Computed values

Q: What does DFT-LDA give for V (vanadium metal) [Fm-3m]?
A: The conventional cell volume is 51.89 Å³ and the number of atoms in the cell is 4.

Q: What does r²SCAN give for RuCu<sub>2</sub>O<sub>6</sub> [P-1]?
A: The conventional cell volume (Z = 8) is 820.1 Å³.

Task: estimate the MACE-MPA-0 (machine-learned potential) result for Ni<sub>2</sub>Pd<sub>2</sub>Hf<sub>3</sub>P<sub>4</sub> [Pm].
Answer: conventional cell volume 171.2 Å³ and number of formula units Z 1

Q: What does GGA-PBEsol give for ZB gallium monoarsenide?
A: The conventional cell volume is 181.7 Å³ and the number of atoms in the cell is 8.

Q: What does vdW-DF-cx give for CVMo [P2/m]?
A: The conventional cell volume is 69.32 Å³ and the number of formula units Z is 2.

Q: What does r²SCAN give for VNb<sub>2</sub>C [P6<sub>3</sub>/mmc]?
A: The conventional cell volume is 115.8 Å³ and the number of formula units Z is 2.

Q: What does r2SCAN+rVV10 give for C<sub>10</sub>H<sub>5</sub>BrO<sub>3</sub> [P-1]?
A: The conventional cell volume is 407.4 Å³, the number of atoms in the cell is 38 and the volume per atom is 10.72 Å³.

Q: What does HSE give for Mo3Ru3AgAl [Pmm2, no. 25]?
A: The conventional cell volume (8 atoms) is 117.3 Å³ and the volume per atom is 14.66 Å³.

Task: estimate the revTPSS result for Hf<sub>6</sub>ScN<sub>8</sub> [Fm-3m].
Answer: conventional cell volume 720.6 Å³ and number of formula units Z 4

Task: estimate the r²SCAN result for Al<sub>3</sub>Au<sub>2</sub>Si<sub>5</sub> [P2<sub>1</sub>/m].
Answer: conventional cell volume 1546 Å³, number of atoms in the cell 80 and volume per atom 19.32 Å³

Task: estimate the r2SCAN+rVV10 result for Sn<sub>6</sub>SiS<sub>4</sub>O<sub>4</sub> [F-43m].
Answer: conventional cell volume 1234 Å³, number of atoms in the cell 60 and volume per atom 20.56 Å³

Q: What does GGA-PBEsol give for NbW3C4 [Pm-3m]?
A: The conventional cell volume (Z = 1) is 83.40 Å³.

Q: What does GGA-PBEsol give for RuOsK<sub>2</sub>O<sub>6</sub> [R-3m] (remark: doubtful)?
A: The conventional cell volume (hexagonal axes, 60 atoms) is 698.1 Å³.

Q: What does r²SCAN give for In<sub>3</sub>Au<sub>2</sub>Y<sub>3</sub> [P-62m]?
A: The conventional cell volume is 194.1 Å³, the number of formula units Z is 1 and the volume per atom is 24.26 Å³.

Task: estimate the r²SCAN result for SnMgCs<sub>2</sub>Br<sub>6</sub> [Fm-3m].
Answer: conventional cell volume 1413 Å³ and number of atoms in the cell 40

Q: What does SevenNet-0 (machine-learned potential) give for W2TaMo3 [P2/m]?
A: The conventional cell volume is 98.47 Å³ and the number of atoms in the cell is 6.